Computed values

According to r2SCAN, HfCr4Al3 intermetallic (space group No. 123) (remark: without LO-TO splitting) has a highest phonon wavenumber at q = 0 (without LO–TO splitting) of 317 cm^-1. According to r2SCAN, LaPdAs (lanthanum palladium arsenide) (space group No. 194) (remark: without LO-TO splitting) has a highest phonon wavenumber at q = 0 (without LO–TO splitting) of 200 cm^-1. At the SevenNet-l3i5 (machine-learned potential) level, TiCoSi (titanium cobalt silicide) (space group No. 216) (remark: without LO-TO splitting) shows a highest phonon wavenumber at q = 0 (without LO–TO splitting) of 315 cm^-1. At the PBEsol level, CuBS2 (space group No. 4) (remark: without LO-TO splitting) shows a highest phonon wavenumber at q = 0 (without LO–TO splitting) of 875 cm^-1. At the r2SCAN+D3(BJ)-ATM level, Cu2InGaO4 (copper indium gallium oxide) (space group No. 187) (remark: without LO-TO splitting) shows a highest phonon wavenumber at q = 0 (without LO–TO splitting) of 747 cm^-1. According to r2SCAN+U, BiCoO(AsO4) (space group No. 2) (remark: without LO-TO splitting) has a highest phonon wavenumber at q = 0 (without LO–TO splitting) of 832 cm^-1. According to PBEsol, Hg6SSe2Te3 (space group No. 6) (remark: without LO-TO splitting) has a highest phonon wavenumber at q = 0 (without LO–TO splitting) of 235 cm^-1. At the r2SCAN+rVV10 level, LaO(O2) (space group C2/m) (remark: without LO-TO splitting) shows a highest phonon wavenumber at q = 0 (without LO–TO splitting) of 1231 cm^-1. At the PBEsol level, KAgH2 (space group C2/m) (remark: without LO-TO splitting) shows a highest phonon wavenumber at q = 0 (without LO–TO splitting) of 1211 cm^-1. According to PBEsol, PtAgCu intermetallic (space group No. 156) (remark: without LO-TO splitting) has a highest phonon wavenumber at q = 0 (without LO–TO splitting) of 228 cm^-1. According to r2SCAN, Y3Rh3Ga8 intermetallic (space group No. 71) (remark: without LO-TO splitting) has a highest phonon wavenumber at q = 0 (without LO–TO splitting) of 241 cm^-1. According to PBEsol, La2NiZn intermetallic (space group No. 38) (under 3 GPa) (remark: without LO-TO splitting) has a highest phonon wavenumber at q = 0 (without LO–TO splitting) of 198 cm^-1. According to r2SCAN, CuScS2 (copper scandium sulfide) (space group No. 10) (remark: without LO-TO splitting) has a highest phonon wavenumber at q = 0 (without LO–TO splitting) of 353 cm^-1. According to PBEsol, Nb4N5 (niobium nitride) (space group No. 87) (uniaxially strained by +1.5% along [100]) (remark: without LO-TO splitting) has a highest phonon wavenumber at q = 0 (without LO–TO splitting) of 670 cm^-1. According to r2SCAN, elpasolite K2NaScF6 (space group Fm-3m) (remark: has imaginary modes; without LO-TO splitting) has a highest phonon wavenumber at q = 0 (without LO–TO splitting) of 540 cm^-1. According to rVV10, Te2As2Se (space group No. 166) (remark: without LO-TO splitting) has a highest phonon wavenumber at q = 0 (without LO–TO splitting) of 203 cm^-1.